Cs3VI2Br3 [Cmcm] by r2SCAN+U → unit cell volume (Z = 4) 1520 Å³
TiAlSi [Cmcm] by r²SCAN → cell volume (Z = 4) 178.4 Å³
CaZnPb [P63mc] by r2SCAN+SOC → conventional cell volume 148.1 Å³, number of formula units Z 2, volume per atom 24.68 Å³
V3W13SnAs [I4mm] by GGA-PBEsol → conventional cell volume (Z = 2) 569.5 Å³
YVNi4 [F-43m] by rMS-RPBEl (remark: not the ground state) → conventional cell volume 331.1 Å³, number of formula units Z 4, volume per atom 13.79 Å³
C4H8N10O8 [P-1] by rVV10 → volume of the conventional unit cell (Z = 1) 289.6 Å³
Ra2MgH2S2 [I4/mmm] by HSE → unit cell volume 324.9 Å³, number of atoms in the cell 14
SrCoTeO2 [P4/mmm] by GGA-PBE → unit cell volume (Z = 1) 90.65 Å³
Zr3TiO8 [I-42m] by GGA-PBE → volume of the unit cell 271.5 Å³, number of formula units Z 2
tetragonal dimanganese boride by r²SCAN → unit cell volume (Z = 4) 109.9 Å³
manganese telluride [P63/mmc] by GGA-PBEsol → unit cell volume (4 atoms) 85.99 Å³
Ni7PtSn8 [P-3m1] by r²SCAN → unit cell volume 279.3 Å³, number of atoms in the cell 16